Computed values

At the r2SCAN + spin-orbit coupling level, negative charge carriers (e⁻) in LiSr₂Ge₃ [Fmmm, orthorhombic] (remark: The undoped crystal's own electrons and holes change the coefficient by 10 μV/K or more up to 10²¹ per cm³ at 300 K, up to 10²¹ at 600 K and up to 10²¹ at 900 K, and the second set's often at heavier doping and lower temperature too. Those values hang on the overlap, and on giving electrons and holes the same relaxation time. r2SCAN can close a real gap. HSE06 gives these bands no gap) shows a Seebeck coefficient at 600 K (doping 1e+18 per cm³) of -19 μV/K, a Seebeck coefficient at 600 K (doping 1e+19 per cm³) of -20 μV/K, a Seebeck coefficient at 600 K (doping 1e+20 per cm³) of -23 μV/K and a Seebeck coefficient at 600 K (doping 1e+21 per cm³) of -43 μV/K.